Computed values

We ran r2SCAN+rVV10 with HSE06 band edges on the ZnAl2O4 (111) [Fd-3m]/BiNbO4 (010) [Pnna] heterojunction and found that its conduction offset (film less substrate) is 1.74 eV. We ran HSE06 on I-42d CuAlSe2(110) on F-43m AlAs(110) (remark: this method missed its lab check) and found that its conduction offset (film less substrate) is 0.12 eV. When the ZnO (10-10) [P63mc]/Al2O3 (01-12) [R-3c] heterojunction is calculated with r2SCAN+rVV10 with HSE06 band edges (remark: this method missed its lab check), the conduction offset (film less substrate) is -4.19 eV. We ran r2SCAN+rVV10 with HSE06 band edges on Pa-3 PtP2(100) on P-43m Cu3NbS4(100) and found that its conduction offset (film less substrate) is -0.40 eV. When the Rb2P3 (111) [Fmmm]/GeTe (11-20) [R3m] heterojunction is calculated with r2SCAN+rVV10 with HSE06 band edges, the conduction offset (film less substrate) is 0.57 eV. When the Cu2MgSiSe4 (010) [Pmn21]/BiCuS2 (001) [Pnma] heterojunction is calculated with r2SCAN+rVV10 with HSE06 band edges, the conduction offset (film less substrate) is 1.10 eV. We ran HSE06 on the AlSb (110) [F-43m]/CuAlTe2 (110) [I-42d] heterojunction (remark: this method missed its lab check) and found that its conduction offset (film less substrate) is -0.20 eV.